Computed values

When MnFe (Pm-3m) is calculated with MACE-MPA-0 (machine-learned potential), the unit-cell volume (Z = 1) is 22.19 Å³ and the volume per atom is 11.09 Å³.